DFT results

We ran r2SCAN on the (100) B19 Mg$_{0.5}$Cd$_{0.5}$ surface (outermost layer MgCd, subsurface MgCd) and found that its azimuthally averaged tensile surface stress is 2.0 N/m.
We ran r²SCAN+rVV10 on the (0001) surface of Ga$_2$S$_3$ (gallium(III) sulfide) in R$\bar{3}$m, #166 (outermost layer S, subsurface Ga) and found that its azimuthally averaged tensile surface stress is 0.1 N/m.
When the (0001) hexagonal Fe$_3$Ge surface (outermost layer Fe$_3$Ge, subsurface Fe$_3$Ge) is calculated with r2SCAN, the azimuthally averaged tensile surface stress is 2.9 N/m.
We ran r2SCAN on the (0001) Cu$_3$Sn surface in P6$_3$/mmc, #194 (outermost layer Cu$_3$Sn, subsurface Cu$_3$Sn) and found that its azimuthally averaged tensile surface stress is 3.7 N/m.
We ran r2SCAN on the (110) Ba$_9$In$_4$N surface in I4/m, #87 (outermost layer Ba, subsurface In) and found that its azimuthally averaged tensile surface stress is 0.3 N/m.
We ran r2SCAN on the (110) surface of FeSc2S4 in Fd-3m (ending in half a plane of ScS2 over FeScS2) and found that its azimuthally averaged tensile surface stress is 0.5 N/m.
When the (103) SrNi$_2$P$_2$ surface in I4/mmm, #139 (outermost layer Ni, subsurface P) is calculated with r2SCAN, the azimuthally averaged tensile surface stress is 0.7 N/m.
When the (010) SmCuS$_2$ surface in P2$_1$/c, #14 (outermost layer Sm, subsurface S) is calculated with r2SCAN (remark: 4f levels left out), the azimuthally averaged tensile surface stress is -0.9 N/m.
When the (10$\bar{1}$1) RbLuS$_2$ surface in R$\bar{3}$m, #166 (outermost layer half a plane of Rb, subsurface S) is calculated with r²SCAN+rVV10, the azimuthally averaged tensile surface stress is 0.5 N/m.
When the (001) Dy$_2$Ni$_2$Al surface in Immm, #71 (outermost layer Dy, subsurface Ni$_2$Al) is calculated with r2SCAN, the azimuthally averaged tensile surface stress is 3.0 N/m.
We ran r2SCAN on the (010) surface of BeAlSiO$_4$(OH) in P2$_1$/c, #14 (outermost layer BeOH, subsurface O) and found that its azimuthally averaged tensile surface stress is -1.1 N/m.
We ran r2SCAN on the (112) SrIr$_2$GaSi surface in P4/nmm, #129 (outermost layer Si, subsurface Ir) and found that its azimuthally averaged tensile surface stress is 1.7 N/m.